Computed values

crystal & space group & functional & B_RPA [GPa] \\
\hline
BiO4Sc & P2/c, monoclinic & the RPA on the bulk modulus (on r2SCAN's orbitals) & 155.7 \\